First-principles data

N on S's site in Ag2CdZn3Ga2S8 (P1) (site 1a at 0.85 0.82 0.74, in the growth that favours it most) was studied in r²SCAN with HSE06 band edges, where its defect formation energy at mid-gap equals 2.74 eV.
Within r²SCAN, a randomly mixed alloy of Zr2.25Nb0.75Zn3N (Fd-3m) is found to have an E_mix of 6.1 meV atom⁻¹, a regular solution parameter Ω of 0.076 eV per shared site, a net spin magnetic moment per atom of 0.00 μB per atom, a density of 7.50 g cm⁻³ and a departure of the cell volume from Vegard's law (positive if larger) of 0.3 %.
Within GGA-PBEsol, Ag2Al2S3Te (C2) is found to have an electron effective mass of 0.19 m0.
Within r²SCAN with HSE06 band edges, a magnesium dopant on a sodium site in NaVO2F2 (P21) (remark: further charges may be stable) is found to have a number of unpaired electrons (q = +1) of 0.00 and a number of unpaired electrons (q = 0) of 1.
Within r²SCAN, Sm2Pt6P3 (I41/amd) is found to have a mean Sm Bader volume of 16.6 Å³, a mean Pt Bader volume of 19.7 Å³ and a mean P Bader volume of 13.7 Å³.
Within r²SCAN, YNb2Ga2 (I4/mmm) is found to have a bulk resistivity times mean free path along the axis where the product is largest of 12.6 ×10⁻¹⁶ Ω m².
Within HSE, Yb2NiIrO6 (C2/m) is found to have a maximum absolute local magnetic moment on Ni (atomic-sphere integration) of 1.67 μB, a maximum absolute local magnetic moment on Yb (atomic-sphere integration) of 0.98 μB and a maximum absolute local magnetic moment on Ir (atomic-sphere integration) of 0.48 μB.
Ac4Ti4O11 (Pm) was studied in r²SCAN+U, where its mean atomic volume equals 13.8 Å3/atom.